At the DFT-r2SCAN level, Y3Pd7Ge2 (space group I4/mmm) shows a volume of 18.4 Å³/atom.
According to DFT-r2SCAN, Ir3Si (space group No. 140) has a resistivity at 300 K of 79.0 μΩ cm.
According to DFT-r2SCAN, In4GaSn4 (space group No. 10) has an interband ε2 (3 eV) of 5.7 and an interband ε2 (5 eV) of 2.0.
At the DFT-r2SCAN level, BaCa2Ag2 (space group P21/m) shows a field gradient Vzz (Ba) of 4.38 ×10²¹ V/m², a field gradient's asymmetry (Ba) of 0.53, a quadrupole coupling size (Ba) of 25.0 MHz and a highest NQR line (Ba) of 13.1 MHz.
According to DFT-r2SCAN, the (102) surface of InGa3N4 (space group I-42m) has a surface energy of 1.82 J/m2.
At the r2SCAN+D3(BJ) level, V4SiSb2 (space group No. 140) shows a density of states within about 0.4 eV of the Fermi level of 0.782 states/eV per atom.
At the DFT-r2SCAN level, NbVP (space group No. 62) shows a resistivity rise at 300 K of 0.39 % per K, a resistivity at 77 K of 4.3 μΩ cm, a resistivity of 8nm wire along best of three axes at 300 K of 40 μΩ cm, a current weighted mean free path at 300 K of 3.3 nm, a Drude lifetime at 300 K of 7.5 fs and an electronic thermal conductivity by Wiedemann Franz at 300 K of 20 W/(m K).
At the r2SCAN+U+rVV10 level, Ba2VI6 (space group No. 14) shows a quadrupole coupling size (V) of 1.59 MHz and a highest NQR line (V) of 0.306 MHz.
According to r2SCAN+rVV10 with HSE06 band edges, a missing Ag atom in AgCuGa2Te2Se2 (space group No. 5) (at the defect's most favorable μ limit) has a formation energy with Fermi level in mid gap of -0.09 eV.
At the HISS level, La3CuSnSe7 (space group P63) (-2.4% biaxial strain in the (0001) plane) shows a calculated smallest direct gap of 2.398 eV.
According to r2SCAN (on a learned potential's structures, which DFT didn't relax again where its forces were small, with any size correction from that potential's own relaxations), alpha-Mg2GeO4 has a migration barrier for interstitial Cu along the easiest path of 0.983 eV.
At the DFT-PBEsol level, Cr3WTi2C6 (space group C2/m) (-3% uniaxial strain along [010]) shows a calculated band gap of 0.00 eV.
According to DFT-r2SCAN, a La2RhCuZn4(010) slab (space group No. 38) (outermost layer La2RhCuZn4, subsurface La2RhCuZn4) has an outer atoms move out from slab middle (Zn) of -0.13 Å, an outer atoms move out from slab middle (Cu) of -0.03 Å, an outer atoms move out from slab middle (La) of -0.03 Å and an outer atoms move out from slab middle (Rh) of -0.12 Å.
At the DFT-r2SCAN level, Rb2Cu(H2P2O7)2·2H2O (space group No. 2) shows a formation energy of -1.80 eV/atom.
According to r2SCAN shifted to the HSE06 gap, K3GdSi2O7 (space group P63/mcm) has a refractive index at long wavelengths of 1.62, an electronic permittivity of 2.62, a refractive index at 589 nm of 1.63, a birefringence at long wavelengths of 0.001, a birefringence at 589 nm of 0.001 and a Abbe number of 58.
According to MS-B86bl, D019 Fe3Ga ((10-10)-plane biaxial strain: -1.6%) has a calculated band gap of 0.00 eV.
At the DFT-r2SCAN level, Ca4PCl5 (space group No. 12) (-1% axial strain in the [100] direction) shows a longest distance from Ca to its first shell of neighbours of 2.908 Å and a mean transverse strain of 0.195 %.
At the r2SCAN with HSE06 band edges level, a Si dopant on a P site in wurtzite GaP (space group No. 186) shows a transition level above valence band (0/-1) of 0.06 eV and a transition level below conduction band (0/-1) of 2.11 eV. In experiments on GaP (F-43m), the defect level above the valence band is 0.203 eV (for Si, acceptor, P site, optical or Hall). In experiments on GaP (zincblende, F-43m), the defect level above the valence band is 0.21 eV (for Si, shallow acceptor, P site).
At the r2SCAN+rVV10 level, Pb3Sb8 (space group No. 166) shows a formation energy of -0.02 eV/atom.
According to r2SCAN+U+rVV10, C14H30CoN2O16 (space group No. 2) has a volume of 8.0 Å³/atom.
According to DFT-r2SCAN, Ca2PtIn8 (space group No. 123) has a bulk modulus of 54 GPa.
At the DFT-r2SCAN level, CsNi(CN)2Br (space group No. 139) shows a formation energy of -0.42 eV/atom.
At the r2SCAN+SOC level, CB electrons in SrAs (space group No. 189) (remark: The undoped crystal's own electrons and holes change the coefficient by 10 μV/K or more up to 10¹⁹ per cm³ at 600 K and up to 10¹⁹ at 900 K, and the second set's often at heavier doping and lower temperature too. Those values hang on the gap, and on giving electrons and holes the same relaxation time. r2SCAN usually makes a gap too narrow. HSE06 gives these bands a gap of 0.55 eV) shows a Seebeck coefficient at 900 K (doping 1e+18 per cm³) of -181 μV/K, a Seebeck coefficient at 900 K (doping 1e+19 per cm³) of -234 μV/K, a Seebeck coefficient at 900 K (doping 1e+20 per cm³) of -209 μV/K and a Seebeck coefficient at 900 K (doping 1e+21 per cm³) of -95 μV/K.
At the DFT-r2SCAN level, FePd2Pt (space group No. 123) shows a mean Bader basin volume (Fe) of 10.3 Å³, a mean Bader basin volume (Pd) of 14.9 Å³ and a mean Bader basin volume (Pt) of 17.7 Å³.
At the r2SCAN+U level, Ba2TaWO6 (space group No. 225) shows a gap slope with pressure of -33.3 meV/GPa, a calculated gap slope with log volume of 5.75 eV, a calculated least direct gap slope with log volume of 4.59 eV, a log moment slope with log volume of 0.40 and a hydrostatic bulk modulus of 173 GPa.
According to DFT-r2SCAN, Ca3Ni4Si4 (space group No. 71) has a reflectance (450 nm) of 51 %, a reflectance (550 nm) of 55 %, a reflectance (633 nm) of 58 % and a reflectance (650 nm) of 59 %.
According to r2SCAN+rVV10, C8H6CrO4 (space group No. 2) has a field gradient Vzz (Cr) of -4.11 ×10²¹ V/m², a field gradient's asymmetry (Cr) of 0.83, a quadrupole coupling size (Cr) of 14.9 MHz and a highest NQR line (Cr) of 8.28 MHz.
According to DD-RSH-CAM, a Cl dopant on an O site in LiHo3Ge2O8F2 (space group No. 15) (at (0.16, 0.43, 0.37), Wyckoff 8f) (remark: 4f levels left out) has a transition level above valence band (+1/-1) of 5.59 eV and a transition level below conduction band (+1/-1) of 2.51 eV.
At the PET-OMat-S (machine-learned potential) level, GdGa2 (space group P6/mmm) (+2% uniaxial strain along [1-100]) shows an energy relative to the unstrained cell of 3.631 meV/atom and a uniaxial stress, positive in tension of 2.614 GPa.
According to optB88-vdW, orthorhombic HgO (remark: doubtful) has a hole mass (harmonic mean over directions) of 1.266 m_e.
At the DFT-r2SCAN level, Pd3Ag3Au2 (space group No. 71) shows an elastic constant (C44) of 61.1 GPa, an elastic constant (C55) of 67.1 GPa and an elastic constant (C66) of 55.8 GPa.
At the DFT-r2SCAN level, RbCuHfSe2S (space group Cmcm) (at 300 K) shows a lattice thermal conductivity within one 100 nm grain (a) of 2.4 W/(m K), a lattice thermal conductivity within one 100 nm grain (b) of 0.45 W/(m K) and a lattice thermal conductivity within one 100 nm grain (c) of 2.3 W/(m K).